[DFT-PBEsol] L10 PtZn [P4/mmm]: cell volume = 27.97 Å³, number of formula units Z = 1